compound & system & functional & remark & result \\
\hline
P-6m2 NbN(10-11) on P4/nmm SnO(001) & - & r2SCAN+rVV10 with HSE06 band edges & this method failed a lab check: a barrier's change between two metals on one substrate & electron barrier -0.23 eV; hole barrier 0.48 eV \\
Ga$_{2}$AsSb(110) covered by lutetium & - & r2SCAN with HSE06 band edges & this method failed a lab check: a barrier's change between two contacts on one III–V crystal; this method failed a lab check: a barrier's change between two nitrides or other such compounds on Si or Ge & electron barrier 0.04 eV; hole barrier 0.37 eV \\
Pnma PtSi(101) on P-4m2 AlGaAs2(112) [zincblende (110)] & - & r2SCAN+rVV10 with HSE06 band edges & this method failed a lab check: a barrier's change between two metals on one substrate & electron barrier 1.13 eV; hole barrier 0.62 eV \\
boron phosphide (001) covered by holmium & - & r2SCAN with HSE06 band edges & this method failed a lab check: a barrier's change between two contacts on one III–V crystal; this method failed a lab check: a barrier's change between two nitrides or other such compounds on Si or Ge; 4f levels left out & electron barrier 0.735 eV; hole barrier 1.21 eV \\
Nb$_{2}$AlC(0001) on top of AlInP$_{2}$(112) [zincblende (110)] & - & r2SCAN+rVV10 with HSE06 band edges & this method failed a lab check: a barrier's change between two metals on one substrate & electron barrier 0.62 eV; hole barrier 1.56 eV \\
lead(100)/1L phosphorene contact & - & r2SCAN+rVV10 with HSE06 band edges & this method failed a lab check: a barrier's change between two contacts, against spectra & electron barrier 0.374 eV; hole barrier 1.143 eV \\
Sb substituting for Ge or Si at the NiSi$_{0.5}$Ge$_{0.5}$(10$\bar{1}$)/Si$_{0.5}$Ge$_{0.5}$(111) interface & areal density 1.88 × 10¹⁴ cm⁻² & HSE06 & a nearly equal site gives another shift; an idealized interface; the same calculation in r2SCAN failed its lab check & electron barrier 0.43 eV; hole barrier 0.49 eV \\
SrAg$_{5}$(0001) on top of Al$_{6}$Ge$_{5}$(10$\bar{1}$1) & - & r2SCAN+rVV10 with HSE06 band edges & this method failed a lab check: a barrier's change between two metals on one substrate & electron barrier 0.46 eV; hole barrier 0.35 eV \\
Zr3Au on Si(111) & - & r2SCAN with HSE06 band edges & this method failed its lab check & electron barrier 0.41 eV; hole barrier 0.71 eV \\
lead(001)/Li-terminated lithium aluminate (101) interface & - & r2SCAN+rVV10 with HSE06 band edges & - & electron barrier 2.94 eV \\
Ti$_{5}$Te$_{4}$(100) on top of barium orthotitanate (10$\bar{1}$) & - & r2SCAN+rVV10 with HSE06 band edges & this method failed a lab check: a barrier's change between two metals on one substrate & electron barrier 2.15 eV; hole barrier 3.62 eV \\
P63/mmc Re(0001) on P2/c ZnWO4(010) & - & r2SCAN+rVV10 with HSE06 band edges & this method failed a lab check: a barrier's change between two metals on one substrate & electron barrier 0.39 eV; hole barrier 3.95 eV \\
cadmium(0001)/TiO2-terminated strontium titanate (001) interface & - & r2SCAN+rVV10 with HSE06 band edges & - & electron barrier 0.24 eV \\
zinc oxide (10$\bar{1}$0) covered by molybdenum mononitride & - & r2SCAN with HSE06 band edges & this method failed its lab check & electron barrier 0.30 eV; hole barrier 2.20 eV \\
copper(111)/thorium dioxide (111) interface & - & r2SCAN+rVV10 with HSE06 band edges & - & electron barrier 2.42 eV \\
VCoSi on ZnTe(001) & - & r2SCAN with HSE06 band edges & this method failed its lab check & electron barrier 1.24 eV; hole barrier 0.72 eV \\